Simulation summary

BP(110) (F-43m)/CaGe<sub>2</sub>O<sub>5</sub>(100) (P-1) by r²SCAN+rVV10 with HSE06 band edges => valence offset (film less substrate) 3.18 eV, conduction offset (film less substrate) 0.462 eV
Rb2CdGe in Cmcm by hybrid DFT (HSE06) => density 3.854 g/cm³, mean distance to the nearest neighbour 3.197 Å, lattice constant a 11.12 Å, lattice constant b 8.373 Å, lattice constant c 6.589 Å, mean distance from the Ge site to its 2 nearest neighbours 2.623 Å
Mn<sub>3</sub>SnO<sub>8</sub> in P6<sub>3</sub>mc, no. 186, T/K = 300 by r²SCAN+U => median free path (heat carriers) 160 nm, median speed (heat carriers) 3.5 km/s, median lifetime (heat carriers) 45 ps
GdLu3S6 in P21/m, at 300 K by DFT (r2SCAN) => frequency below which heat is carried in 100 nm grains (50%) 58 cm-1, frequency below which heat is carried in 100 nm grains (90%) 111 cm-1
tetradymite-type Sb<sub>2</sub>Te<sub>2</sub>Se, Pr-on-Sb substitution, at the chemical potential limit most favorable to the defect by r²SCAN+rVV10 with HSE06 band edges => formation energy with Fermi level in mid gap 0.89 eV
Au<sub>4</sub>In<sub>2</sub>Bi in C2/c, no. 15 by DFT (r2SCAN) => volume 22.1 Å³ per atom
GdRhTe in Pnma, no. 62 by DFT (r2SCAN) (remark: the magnetic order is undecided) => magnetic moment 2.34 μB per atom
Na<sub>3</sub>SmY<sub>2</sub>S<sub>6</sub> in C2/m, no. 12 by hybrid DFT (HSE06) (remark: 4f levels left out) => computed least direct gap 3.55 eV